Calculated properties

formula	symmetry	method	remark	result
LaPtAl3	I4mm	DFT-r2SCAN	-	unit cell volume 204.0 Å³; number of atoms in the cell 10
Mg2SnSiN4	Pc	PET-MAD-S 1.6 (machine-learned potential)	-	unit cell volume 196.1 Å³; number of formula units Z 2
HgAg3	Pm-3m	DFT-PBE	-	unit cell volume (Z = 1) 75.44 Å³; volume per atom 18.86 Å³
MgNiRuGe	F-43m	DFT-r2SCAN	-	unit cell volume 210.2 Å³; number of formula units Z 4
Ca2PtH2	I4/mmm	DFT-HSE06	-	unit cell volume (Z = 2) 162.8 Å³
CoPt	Pmma	HISS	not the ground state	unit cell volume (Z = 2) 57.02 Å³
Sr2ZrNbO6	P4/mmm	DFT-PBE	-	unit cell volume 139.8 Å³; number of atoms in the cell 10
Ti2WSi2	P4/mbm	AM05	-	unit cell volume 144.5 Å³; number of atoms in the cell 10
Hf5N5S2	C2/m	DFT-PBE	-	unit cell volume (24 atoms) 346.7 Å³; volume per atom 14.44 Å³
KTl3Np2Te6	C2/m	r²SCAN+rVV10	-	unit cell volume 857.3 Å³; number of atoms in the cell 24; volume per atom 35.72 Å³
SrW2O7	P-1	DFT-r2SCAN	-	unit cell volume (Z = 2) 305.6 Å³; volume per atom 15.28 Å³
KCdBS3	P1	DFT-r2SCAN	-	unit cell volume 139.7 Å³; number of formula units Z 1
Y5Rh4In	P4/mmm	DFT-r2SCAN	-	unit cell volume 212.9 Å³; number of atoms in the cell 10
TaMo	C2/m	PET-MAD-S 1.6 (machine-learned potential)	-	unit cell volume (Z = 6) 202.0 Å³
Ca2ZrSnO6	Fm-3m	DFT-PBEsol	-	unit cell volume (40 atoms) 535.4 Å³; volume per atom 13.38 Å³
Ge10SSeTe8	C2/m	DFT-PBEsol	-	unit cell volume (40 atoms) 982.9 Å³; volume per atom 24.57 Å³